Y2RuZn3 in R-3m, compare: mixture; RPBE; volume in RPBE 19.11 Å³ per atom; formation energy in RPBE -0.367 eV per atom
ThTaN3 in R-3c, compare: elements; RPBE; volume in RPBE 13.43 Å³ per atom; formation energy in RPBE -1.248 eV per atom
YPdAs in P-62m, compare: mixture; RPBE; volume in RPBE 20.05 Å³ per atom; formation energy in RPBE -1.140 eV per atom
NdNiAs in P63/mmc, compare: mixture; RPBE (remark: 4f levels left out); volume in RPBE 20.35 Å³ per atom; formation energy in RPBE -0.987 eV per atom
HoTiO3 in Pnma, compare: elements; RPBE (remark: 4f levels left out); volume in RPBE 11.89 Å³ per atom; formation energy in RPBE -3.020 eV per atom
TlLuSe2 in R-3m, compare: mixture; RPBE; volume in RPBE 29.97 Å³ per atom; formation energy in RPBE -1.299 eV per atom
Cu2ZnO4 in Fd-3m, compare: mixture; RPBE; volume in RPBE 10.94 Å³ per atom; formation energy in RPBE -0.534 eV per atom; largest moment on an atom in RPBE 0.91 μB
SrPtGe in Pnma, compare: structure; RPBE; volume in RPBE 22.76 Å³ per atom; formation energy in RPBE -0.753 eV per atom